According to r²SCAN+rVV10, CaAgTeBr (space group R3̄m, no. 166) has a hull distance of 30 meV/atom, an E_coh per atom of 3.69 eV atom⁻¹, a crystal density of 5.08 g/cc and an E_form (SOC) of -1.337 eV atom⁻¹.
At the HSE06 + spin-orbit coupling level, conduction electrons in Cs₂Ni₃Se₄ (space group Fmmm, no. 69) shows a peak thermoelectric power factor per relaxation time at 300 K of 23 ×10¹⁰ W/(m K² s), a peak thermoelectric power factor per relaxation time at 600 K of 42 ×10¹⁰ W/(m K² s) and a peak thermoelectric power factor per relaxation time at 900 K of 49 ×10¹⁰ W/(m K² s).
At the r²SCAN+rVV10 level, the (103) surface of Rb2ThO3 (space group Immm) (remark: perhaps lowered by a distortion) shows a surface energy σ of 0.30 J m⁻².
According to HSE06 + spin-orbit coupling, SrNbO₂N (space group Ima2, no. 46) has a n_i(900 K) of 2.6e+16 per cm³.